YScZrPbB3N (space group P-6m2, no. 187)
functional: r2SCAN
unit cell volume (16 atoms): 226.4 Å³

NbW3Mo2 (space group Amm2, no. 38)
functional: PET-MAD-S 1.6 (machine-learned potential)
unit cell volume: 194.3 Å³
number of formula units Z: 2

Pt3Cu4 (space group R3, no. 146)
functional: PBEsol
unit cell volume (hexagonal axes): 275.7 Å³
number of formula units Z: 3

Au2CuSn (space group Fm-3m, no. 225)
functional: PBEsol
unit cell volume: 277.8 Å³
number of atoms in the cell: 16

La2PtAu (space group Pmc21)
functional: r2SCAN
unit cell volume: 211.2 Å³
number of atoms in the cell: 8
volume per atom: 26.40 Å³

Ti4B3C (space group Cm, no. 8)
functional: SevenNet-l3i5 (machine-learned potential)
unit cell volume (Z = 2): 165.0 Å³

SnGeTe4 (space group I-4, no. 82)
functional: PBEsol+D3
unit cell volume (12 atoms): 392.7 Å³

ScTi5C4N2 (space group P-3m1)
functional: r2SCAN
unit cell volume (12 atoms): 123.0 Å³

AsGaSe2Te (space group R3m)
functional: PBE+D3(BJ)
unit cell volume (hexagonal axes): 353.3 Å³
number of formula units Z: 3

plumbic oxide (PbO2) (space group I4_1/amd, no. 141)
functional: LDA
unit cell volume: 186.0 Å³
number of formula units Z: 4
volume per atom: 15.50 Å³

AgAlSiS4 (space group C2, no. 5)
functional: HSE06
unit cell volume: 931.8 Å³
number of atoms in the cell: 42
volume per atom: 22.19 Å³

Sr2ZnIn (space group P4/mmm, no. 123)
functional: r2SCAN
unit cell volume (4 atoms): 125.5 Å³